Simulation summary

| compound | space group | method | remark | result |
|---|---|---|---|---|
| rhombohedral BiAlSe$_{2}$Te | No. 160 | PBE+D3(BJ) | - | conventional cell volume (hexagonal axes, Z = 3) 394.5 Å³ |
| monoclinic Sr$_{2}$Si$_{3}$O$_{8}$ | No. 12 | PBEsol | - | conventional cell volume (Z = 2) 294.3 Å³; volume per atom 11.32 Å³ |
| Tm3Pd4Ge4 | Immm | PBE | - | cell volume V (Z = 2) 407.9 Å³ |
| tetragonal SrThP$_{2}$ | No. 141 | r²SCAN+rVV10 | - | volume of the unit cell 434.2 Å³; number of formula units Z 4 |
| trigonal TaSiC$_{2}$ | No. 156 | PBEsol | - | cell volume (4 atoms) 48.67 Å³; volume per atom 12.17 Å³ |
| tetragonal Ac$_{2}$SeSBr$_{2}$ | No. 115 | r2SCAN | - | conventional cell volume 200.0 Å³; number of atoms in the cell 6 |
| Hf3TaO | Pm-3m | SOGGA | - | unit cell volume (5 atoms) 84.31 Å³; volume per atom 16.86 Å³ |
| MnP-type palladium monogermanide | No. 62 | MACE-MPA-0 (machine-learned potential) | - | cell volume V 131.8 Å³; number of atoms in the cell 8 |
| B19 VPt | Pmma | r2SCAN | - | conventional cell volume (4 atoms) 57.36 Å³ |
| CdPbF6 | R-3 | SevenNet-0 (machine-learned potential) | doubtful: it relaxed to a cell whose proportions differ from the given one's by over 8% | unit cell volume (hexagonal axes) 424.5 Å³; number of atoms in the cell 24 |
| monoclinic Y$_{4}$Ni$_{3}$Pd | No. 6 | r2SCAN | - | volume of the unit cell 165.3 Å³; number of formula units Z 1 |
| orthorhombic In$_{3}$S$_{4}$ | No. 65 | vdW-DF-cx | - | cell volume V (14 atoms) 321.6 Å³; volume per atom 22.97 Å³ |
| cubic ZrTa$_{3}$C$_{4}$ | No. 221 | MACE-MPA-0 (machine-learned potential) | - | volume of the conventional unit cell (8 atoms) 92.63 Å³ |
| tetragonal MnPd$_{3}$Ni$_{4}$ | No. 139 | PBEsol | - | unit cell volume 197.5 Å³; number of atoms in the cell 16 |
| monoclinic Zn$_{47}$Cr$_{15}$Zr$_{2}$N$_{64}$ | No. 8 | r2SCAN | - | unit cell volume (256 atoms) 2929 Å³ |
| tetragonal W$_{3}$Ge | No. 129 | r2SCAN | - | cell volume V 124.3 Å³; number of formula units Z 2 |
| rhombohedral IrCo$_{2}$AgAl$_{4}$ | No. 166 | PBEsol | - | unit cell volume (hexagonal axes, 24 atoms) 311.4 Å³; volume per atom 12.97 Å³ |
| AlPO4 | C222 | HSE06 | - | conventional cell volume 3260 Å³; number of formula units Z 24 |
| Cu2CdSiO4 | Ama2 | r2SCAN | - | unit cell volume 384.5 Å³; number of formula units Z 4 |
| tetragonal Ge$_{5}$SbTe$_{4}$ | No. 139 | r²SCAN+rVV10 | - | volume of the unit cell 510.6 Å³; number of atoms in the cell 20 |
| C15 ZrIr$_{2}$ | - | r2SCAN | - | cell volume V 404.2 Å³; number of formula units Z 8 |
| tetragonal Cr$_{5}$B$_{3}$ | No. 140 | MACE-MPA-0 (machine-learned potential) | - | cell volume 293.0 Å³; number of atoms in the cell 32 |
| monoclinic C$_{10}$H$_{10}$N$_{2}$O$_{2}$S | No. 9 | r²SCAN+rVV10 | - | unit cell volume 996.0 Å³; number of atoms in the cell 100 |
| monoclinic Zr$_{2}$RuGe | No. 11 | HSEsol | - | unit cell volume (8 atoms) 146.3 Å³ |
| Sc2Se3 | C2/m | HSE06+D3 | - | cell volume 454.0 Å³; number of formula units Z 4 |
| WTiSi2 | Pmc21 | r2SCAN | - | unit cell volume (Z = 2) 114.4 Å³ |
| WMoAl2 | Pmmm | optPBE-vdW | - | unit cell volume 62.26 Å³; number of formula units Z 1 |
| Lu2CdSe4 | Fd-3m | PBEsol | - | unit cell volume (Z = 8) 1501 Å³ |
| PbSnS2 | Amm2 | r²SCAN+rVV10 | - | volume of the conventional unit cell (8 atoms) 198.0 Å³ |
| ScPdIn | P-62m | r2SCAN | - | unit cell volume 173.9 Å³; number of atoms in the cell 9 |
| Y2Ru3Ag | R-3m | r2SCAN | - | volume of the conventional unit cell (hexagonal axes) 330.3 Å³; number of formula units Z 3 |
| CaCdBr2 | R-3m | LDA | - | unit cell volume (hexagonal axes, Z = 3) 422.8 Å³; volume per atom 35.23 Å³ |